Q: What does PBE give for Nb2S2F (space group C2/m) (no spin)?
A: The density ρ is 5.45 g/cm³, the E_coh per atom is 5.69 eV/atom and the density of states at the Fermi level is 0.29 per eV per atom.